formula & symmetry & functional & result \\
\hline
Ge$_{7}$SiSn$_{4}$ & #156 & DFT-PBEsol & unit cell volume (Z = 1) 315.1 Å³ \\
Dy$_{3}$Pr$_{2}$Si$_{4}$ & #14 & DFT-r2SCAN & cell volume V 438.5 Å³; number of formula units Z 2 \\